First-principles data

Sr2ZnIn3 (Cm) was studied in DFT-r2SCAN, where its total spin moment equals 0.00 μB/formula unit.

Within DFT-r2SCAN, hexagonal Nb3AlC2 (P6_3/mmc, No. 194) is found to have a total spin moment of 0.00 μB/formula unit.

Within HSE06+D3, AlTiSe3 (Cmc21) (remark: the magnetic order is undecided) is found to have a total spin moment of 1.0 μB/formula unit.

pyrochlore KOs2O6 was studied in AM05, where its total spin moment equals 0.00 μB/formula unit.

Within DFT-r2SCAN, orthorhombic CsSbTeO6 (Imma, No. 74) is found to have a total spin moment of 0.00 μB/formula unit.

Within DFT-r2SCAN, monoclinic MgZrTa2O8 (C2/c, No. 15) is found to have a total spin moment of 0.00 μB/formula unit.

orthorhombic FeBiO4 (Cmmm, No. 65) was studied in DFT-HSE06 (remark: other calculations of this phase find no net moment), where its total spin moment equals 5.00 μB/formula unit.

cubic Ti2MoSi (F-43m, No. 216) was studied in DFT-r2SCAN, where its total spin moment equals 0.2 μB/formula unit.

cubic IrSn2 (Fm-3m, No. 225) was studied in DFT-r2SCAN, where its total spin moment equals 0.00 μB/formula unit.

Within r2SCAN+rVV10, tetragonal Cu2InAlSe4 (I-4, No. 82) is found to have a total spin moment of 0.00 μB/formula unit.

Within DFT-PBEsol, monoclinic CdCrMnO4 (C2/c, No. 15) is found to have a total spin moment of 0.00 μB/formula unit.

Within DFT-r2SCAN, tetragonal FeCoNi3 (P4/mmm, No. 123) is found to have a total spin moment of 7.0 μB/formula unit.

cubic Yb2TcH6 (Fm-3m, No. 225) was studied in DFT-r2SCAN, where its total spin moment equals 0.00 μB/formula unit.

Within DFT-r2SCAN, tetragonal Ca2Nb2O6F (I4_122, No. 98) is found to have a total spin moment of 1.00 μB/formula unit.

Ba2CaMg3P4 (P42/mcm) was studied in r2SCAN+rVV10, where its total spin moment equals 0.00 μB/formula unit.

Within DFT-r2SCAN, orthorhombic YMnRh2 (Pmmm, No. 47) is found to have a total spin moment of 0.00 μB/formula unit.

Within WC, rutile-type MnF2 is found to have a total spin moment of 0.00 μB/formula unit.

hexagonal Ba4O3Cl2 (P-62m, No. 189) was studied in r2SCAN+rVV10, where its total spin moment equals 0.00 μB/formula unit.

Within DFT-r2SCAN, Pt9B (P-31m) is found to have a total spin moment of 0.00 μB/formula unit.

orthorhombic SrAlHO2 (Pmma, No. 51) was studied in DFT-r2SCAN, where its total spin moment equals 0.00 μB/formula unit.

Within DFT-r2SCAN, orthorhombic ZnVSiO4 (Imma, No. 74) is found to have a total spin moment of 0.00 μB/formula unit.

tetragonal Fe4Ni3Pt (I4/mmm, No. 139) was studied in DFT-PBEsol (remark: another spin order may be lower), where its total spin moment equals 12.81 μB/formula unit.

Within DFT-r2SCAN, cubic MnZn (Pm-3m, No. 221) (remark: other calculations of this phase find no net moment) is found to have a total spin moment of 3.75 μB/formula unit.

Within DFT-PBEsol, cubic USb (Fm-3m, No. 225) (remark: another spin order may be lower) is found to have a total spin moment of 2.62 μB/formula unit.